Simulation summary

CaGd₄O₇ in P-1 by r²SCAN → cell volume per atom 14.9 Å^3/atom
InPtZn in F-43m by LDA → lowest Γ-point phonon frequency excluding acoustic modes (imaginary reported as negative) 140.7 cm⁻¹